When Fm-3m Pb(110) on Cmc21 Si2N2O(110) is calculated with r2SCAN+rVV10 (remark: this method failed a lab check: work of separation), the work of separation W_sep is 1.03 J/m².
When the Hg0.125Zn0.5Cd0.375S/AlAs heterojunction on GaAs(110) is calculated with HSE06 + SOC, the E_v(first layer) - E_v(second layer) is -0.979 eV, the calculated band gap E_g of the first layer is 2.255 eV and the calculated band gap E_g of the second layer is 1.969 eV.
We ran r2SCAN meta-GGA on NiFeTe3 in P-6c2 and found that its V_zz at the Ni nucleus is -1.33 ×10²¹ V/m², its EFG asymmetry parameter η at the Ni site is 0.10, its magnitude of the Ni quadrupole coupling constant is 5.22 MHz, its maximum nickel nuclear quadrupole resonance (NQR) frequency is 2.61 MHz, its V_zz at the Fe nucleus is 2.43 ×10²¹ V/m² and its EFG asymmetry parameter η at the Fe site is 0.87.
We ran r2SCAN+rVV10 on trigonal La2YSe3 in P-3m1 and found that its B_0 is 79 GPa.
When rhombohedral Sr3Mg2Zn7 in R-3m is calculated with r2SCAN meta-GGA, the Re(ε) at 633 nm is -14 and the dielectric loss factor ε″ at 633 nm wavelength is 11.
When TlVBr2F in P4/mmm is calculated with r2SCAN+U+rVV10, the average volume per atom is 23 Å^3/atom.
When orthorhombic LuScFe4C4 in F222 is calculated with HSE06 hybrid DFT, the D(E) averaged from about 0.4 eV below to about 0.4 eV above E_F is 0.421 states/eV per atom.
We ran PBEsol+DMFT on a neutral Y monovacancy in cubic YCu6O8 in Fm-3m (cell size N_atoms = 60) and found that its maximum dynamically screened moment of a d shell in the paramagnetic state is 0.559 μ_B and its maximum equal-time d-shell moment is 0.905 μ_B.
When rhombohedral RbNa2Au3As2 in R-3m is calculated with r2SCAN+rVV10, the V_zz at the Rb nucleus is -2.01 ×10²¹ V/m², the EFG asymmetry parameter η at the Rb site is 0.00, the magnitude of the Rb quadrupole coupling constant is 6.50 MHz, the maximum rubidium nuclear quadrupole resonance (NQR) frequency is 3.25 MHz, the V_zz at the Na nucleus is 0.122 ×10²¹ V/m² and the EFG asymmetry parameter η at the Na site is 0.00.
We ran r2SCAN meta-GGA on a (1 0 0)-oriented tetragonal Gd2Cu2Cd surface in P4/mbm (top layer Gd, then Cu) and found that its surface formation energy is 1.3 J/m².
When cubic Cu2MnSn in Fm-3m (noncollinear tetrahedral spin configuration) is calculated with r2SCAN meta-GGA (remark: doubtful), the relative total energy (ferromagnetic start = 0) is 76.95 meV per Mn atom.
When trigonal Mg2ZnAs2 in P3m1 ((0001) in-plane biaxial strain of -0.75%) is calculated with r2SCAN meta-GGA, the unit-cell parameter a is 4.107 Å, the cell length c is 6.761 Å, the crystallographic density D_x is 4.436 g/cm^3, the mean distance to the closest neighbouring atom is 2.593 Å, the smallest first-neighbour distance of zinc is 2.524 Å and the longest Zn–X distance (X = first-shell neighbor) is 2.962 Å.
We ran r2SCAN meta-GGA on Zr6GeP2 in P-62m and found that its D(E) averaged from about 0.2 eV below to about 0.2 eV above E_F is 0.284 states/eV per atom.
Measurements on NbP2 (C2/m) find a density of 5.392 g/cm³ (X-ray). We ran r2SCAN meta-GGA on NbP2 in C2/m and found that its unit-cell parameter a is 8.874 Å, its lattice parameter b is 3.295 Å, its cell length c is 7.556 Å, its crystallographic density D_x is 5.326 g/cm^3, its mean distance to the closest neighbouring atom is 2.462 Å and its lattice parameter β (conventional cell) is 119.1 °.
We ran r2SCAN+rVV10 on monoclinic HfI4 (hafnium tetraiodide) in C2/c and found that its m_h* (∥ a) is 1.6 m₀, its hole mass along the b-axis is 1.6 m₀ and its m_h* (⊥ ab plane) is 8.5 m₀.
We ran optPBE-vdW on RbAu in Fm-3m (on the lattice of CsAu) (remark: without LO-TO splitting) and found that its highest-frequency Γ mode without LO–TO splitting is 52 cm⁻¹.